Calculated properties

When Ag substituting for Se (site 1 of 2) in epsilon-InSe (P-6m2) (1 in 16) is calculated with TASK (remark: doubtful), the M_tot per cell is 1 μ_B.